Calculated properties

Within r2SCAN+rVV10, Sn₂TiO₄ in Pbam, No. 55 (no spin) is found to have a formation energy per atom of -2.26 eV atom⁻¹.
Zn₂Cu₂La in I4/mmm, No. 139 was studied in DFT-r2SCAN, where its CIELAB lightness equals 82, its CIE 1976 a* coordinate equals 4, its b* (CIELAB color) equals 3 and its CIELAB chroma C* equals 5.
Ga₅Sr₆ in Immm, No. 71 was studied in DFT-r2SCAN, where its C11 equals 54.8 GPa, its C13 equals 10.9 GPa, its C22 equals 54.4 GPa, its C23 equals 14.5 GPa and its C33 equals 55.7 GPa.
Pd₂CoTi₃ in P4/mmm, No. 123 was studied in DFT-r2SCAN, where its net spin moment equals 0.33 μB/atom.
Sn₆H₁₆O₄P₂ in P1̄, No. 2 (+0.75% biaxial strain in the (100) plane) was studied in rVV10 (remark: doubtful: it relaxed to a cell whose proportions differ from the given one's by over 8%), where its directionally averaged hole effective mass (harmonic mean) equals 1.458 mₑ, its strain-induced change in total energy equals 0.173 meV per atom and its average of the two in-plane principal stresses (tension taken as positive) equals 0.262 GPa.
A (110) slab of Be₄TeO₇ in F4̄3m, No. 216 was studied in the study of adsorption in HSE06 (starting from r2SCAN's structures), where its H₂O adsorption energy (HSE06) equals -1.37 eV.
Within DFT-HSE06, the (100) surface of Na5CoO2S in P4/mmm (ending in Na3CoO2 over Na2S, from the bulk band edges) is found to have a surface ionisation energy of 4.51 eV.
KPt3Si in P4mm was studied in DFT-r2SCAN, where its formation energy per atom equals -0.45 eV atom⁻¹.
Within r2SCAN+rVV10, CdH₂SeBr₂ in Cmc2₁, No. 36 is found to have a formation energy per atom of -0.49 eV atom⁻¹.
The Vac_Ba defect in BaGeTeO₆ in P6̄c2, No. 188 was studied in DFT-HSE06, where its transition level (+4/+3) above Ev equals 0.54 eV, its transition level (+4/+3) below Ec equals 4.41 eV, its triple donor level (+3/+2) below Ec equals 3.65 eV, its transition level (+2/-2) above Ev equals 1.51 eV and its transition level (+2/-2) below Ec equals 3.44 eV.
Within DFT-PBEsol, TiHfAsSb in P3m1, No. 156 (P3m1 order with 12% unlike pairs) is found to have a formation energy per atom of -0.73 eV atom⁻¹.
Within r2SCAN+D3(BJ), Cl substituting for Se (site 2 of 4) in TaPt3Se8 in P-3m1 (1 in 24) is found to have a near-Fermi-level density of states (DOS, window half-width ≈ 0.4 eV) of 0.338 states/eV per atom.
Within PBEsol on HSE06 bands + spin-orbit coupling, B₂NP in P3m1, No. 156 (-1.5% biaxial strain in the (11-20) plane) (remark: doubtful) is found to have an isotropically averaged electron mobility μe at 300 K of 474.7 cm²/Vs, an average electron mobility μe parallel to the strain plane at 300 K of 553.2 cm²/Vs, an electron mobility perpendicular to the strained plane at 300 K of 317.8 cm²/Vs, a hole mobility μh at 300 K (averaged over directions) of 633.6 cm²/Vs and a hole drift mobility perpendicular to the plane of strain (T = 300 K) of 479.7 cm²/Vs.
Se substituting for O (site 4 of 6) in Ta2GeO6 in Cc (1 in 24) was studied in DFT-r2SCAN, where its ΔE_sub equals 6.34 eV.
Sn₂SBr₂ in R3̄m, No. 166 was studied in BEEF-vdW, where its effective mass of electrons equals 0.34 mₑ.
ikunolite (Bi4S3) in R-3m was studied in DFT-HSE06, where its calculated band gap Eg equals 0.00 eV.
Ca12MgZn6 in Im-3 was studied in DFT-r2SCAN, where its shortest Zn–Zn distance equals 2.51 Å, its Ca–Zn nearest-neighbor distance equals 3.00 Å and its Ca–Mg nearest-neighbor distance equals 3.71 Å.
The Hᵢ× defect in AgMg₂Ca₃ in C2/m, No. 12 (36-atom cell, from the pure elements) was studied in DFT-r2SCAN, where its ΔEf equals -0.45 eV.
Within DFT-r2SCAN, Ca2AgGe in P4/mmm is found to have a resistivity–mean free path product along the worst axis of 63.8 ×10⁻¹⁶ Ω m².
Within DFT-r2SCAN, Al₉Ni₃Dy in R32, No. 155 (remark: 4f levels left out) is found to have a calculated band gap Eg of 0.00 eV.
Within r2SCAN+rVV10, Al₂Mg₃Se₆ in R3, No. 146 (at 300 K) is found to have a frequency at 50% cumulative lattice thermal conductivity of 34 cm-1 and a frequency at 90% cumulative lattice thermal conductivity of 102 cm-1.
Within r2SCAN with HSE06 band edges, the Oᵢ defect in alpha-cristobalite GeO₂ in P4₁2₁2, No. 92 (in the growth that favours it most) is found to have a ΔEf(q = +2) with the Fermi energy at the VBM of 0.55 eV, a ΔEf(q = +1) with the Fermi energy at the VBM of 1.35 eV, a ΔEf(q = 0) with the Fermi energy at the VBM of 2.96 eV, a ΔEf(q = -1) with the Fermi energy at the VBM of 6.54 eV and a ΔEf(q = -2) with the Fermi energy at the VBM of 10.20 eV.
Within r2SCAN+rVV10, VUBa₃S₆ in R3̄c, No. 167 (at 600 K) is found to have a phononic part of the thermal conductivity for heat flow along the crystallographic a axis of 0.90 W/(m K), a LTC along the b-axis of 0.90 W/(m K) and a κL along c of 1.2 W/(m K).
melt-quenched amorphous Si₀.₆Al₀.₃₂Zr₀.₀₈O₀.₇₂N₀.₇₅ was studied in r2SCAN+rVV10 (remark: a learned potential made the glass; this method failed its lab check; its conductivities tend to be low), where its κAF(600 K) equals 1.47 W/(m K).
Cu₂HfScGe₂ in P3m1, No. 156 was studied in DFT-r2SCAN, where its interband ε2 at 3 eV equals 15 and its interband ε2 at 5 eV equals 11.
Within DFT-r2SCAN, Cd2TeSO8 in P-4m2 is found to have a mean atomic volume of 27.2 Å³ per atom.
Within PET-OMAD-S (machine-learned potential), InAgMg₂Se₄ in I4̄2m, No. 121 is found to have a lowest q = 0 optical phonon frequency ν_opt (minus sign if imaginary) of 46.33 cm-1, a κl,avg (300 K) of 2.224 W/(m K), a lattice thermal conductivity perpendicular to the c axis at 300 K of 2.351 W/(m K), a κL along the c axis at 300 K of 1.970 W/(m K) and a κl,avg (300 K, no isotope scattering) of 2.247 W/(m K).
Mo3Po2S4 in Cmcm was studied in HSE06+D3, where its calculated band gap Eg equals 0.88 eV.
Within DFT-HSE06, the P_Hf defect in melt-quenched amorphous O₆₆.₆₇Hf₃₃.₃₃ (remark: this method failed its lab check; a learned potential made the glass) is found to have a SD of the (+1/0) level above EV over sites of 0.28 eV, a SD of the (0/-1) level above EV over sites of 0.31 eV and a SD of the (+1/-1) level above EV over sites of 0.17 eV.
AlGa₂Zr in I4̄m2, No. 119 was studied in HISS, where its calculated band gap Eg equals 0.00 eV.
RbMgZnBr5 in C2/c was studied in r2SCAN+rVV10 shifted to the HSE06 gap, where its direct absorption onset at α = 1 μm⁻¹ equals 4.78 eV, its calculated optical absorption onset relative to Eg equals 0.06 eV, its direct absorption onset at α = 10 μm⁻¹ equals 5.47 eV, its direct contribution to the absorption coefficient at 589 nm equals 0.00 per μm and its maximum theoretical PV efficiency for a 0.5-micrometer-thick absorber (direct absorption only) equals 0.0 %.
Within r2SCAN+rVV10, a TiC(100) [Fm3̄m]/K₂PdCl₆(100) [Fm3̄m] junction is found to have a shortest film–substrate distance of 2.66 Å and an interface dipole barrier of -0.25 eV.